Computed values

Task: estimate the r²SCAN result for NbV in contact with a-SiO₂ (remark: a learned potential made the glass).
Answer: EWF 3.91 eV, metal work function after separation from the dielectric 3.87 eV and unrelaxed Wad 2.23 J/m2

Task: estimate the HSE06 result for lithium replacing strontium in Sr₂(CN₂)Cl₂ (space group #12) (remark: further charges may be stable).
Answer: acceptor level (0/-) above Ev 0.69 eV and acceptor level (0/-) below Ec 4.77 eV

Task: estimate the r²SCAN+rVV10 result for a (1 0 0)-oriented surface of Ag₂SnTeS₂ (space group #36).
Answer: surface energy per unit area 0.31 J/m2

Task: estimate the PBE+D3 result for NaLiHSiB₃O₈ (space group #14).
Answer: incompressibility 62 GPa

Q: What does r²SCAN give for Cu2VO3(PO4) (space group Cm)?
A: The energy above the hull (EAH) is 8 meV per atom, the cohesive energy Ec is 5.09 eV per atom and the D_calc is 4.04 g/cm³.

Q: What does PET-OMat-S+D3(BJ) (machine-learned potential) give for AgAlSnTe4 (space group I-4)?
A: The atomic volume is 32.2 A^3/atom.

Task: estimate the r²SCAN result for AlB₃N₃P (space group #160).
Answer: lowest optical phonon frequency at Γ (imaginary shown as negative) 151.1 cm^-1

Task: estimate the r²SCAN+rVV10 result for C6H12N2O7P2 (space group P-1).
Answer: energy above the hull (EAH) 100 meV per atom, cohesive energy Ec 4.70 eV per atom and D_calc 1.82 g/cm³

Task: estimate the LDA result for Sc₂GaN₃ (space group #47) (on the lattice of Sc2InN3).
Answer: calculated band gap 0.43 eV

Task: estimate the r²SCAN result for KTaSiS₅ (space group #2).
Answer: Ta NQCC (absolute value) 890 MHz, highest-frequency Ta NQR line 190 MHz, zz component of the Si electric-field-gradient tensor in its principal axis system 1.98 ×10²¹ V/m² and η of the EFG at Si 0.77

Task: estimate the r²SCAN with HSE06 band edges result for niobium replacing tungsten in Sr₂MgWO₆ (space group #87).
Answer: zero-phonon line energy E_ZPL for capture of an electron by the defect with charge 0 3.42 eV, lattice relaxation energy for electron capture by the 0 charge state 1.12 eV, mean phonon energy ħω for electron capture at q = 0 51 meV, lower bound on the Huang–Rhys factor S for electron capture in charge state 0 21.9, classical energy barrier to non-radiative electron capture by the defect in charge state 0 1.18 eV and PL peak position for radiative electron capture by the 0 charge state 2.30 eV

Task: estimate the BEEF-vdW result for Cs₂SrCaCl₆ (space group #225) (remark: without LO-TO splitting).
Answer: highest phonon wavenumber at q = 0 (without LO–TO splitting) 250 cm^-1

Task: estimate the r²SCAN result for Li₆In₃Sn (space group #11).
Answer: incompressibility 31 GPa

Task: estimate the r²SCAN result for CaPt₄Ga₂Al (space group #166).
Answer: mean Ca Bader volume 13.4 Å^3, mean Pt Bader volume 23.2 Å^3, mean Ga Bader volume 13.4 Å^3 and mean Al Bader volume 4.4 Å^3

Q: What does r²SCAN+rVV10 give for Ti(0001) on ZrO2(101) (tetragonal zirconia structure) (remark: this method failed its lab check)?
A: The ideal work of separation (W_sep) is 2.76 J/m2, the work of adhesion (lesser of the work of separation and twice the metal surface energy) is 2.76 J/m2 and the equilibrium wetting angle θeq is 82 deg.

Task: estimate the r²SCAN+rVV10 result for C₂H₁₄N₂O₁₆P₄Sc₂ (space group #13).
Answer: mean N Bader volume 11.9 Å^3, mean H Bader volume 3.0 Å^3, mean Sc Bader volume 8.3 Å^3, mean C Bader volume 7.8 Å^3, mean P Bader volume 2.8 Å^3 and mean O Bader volume 15.9 Å^3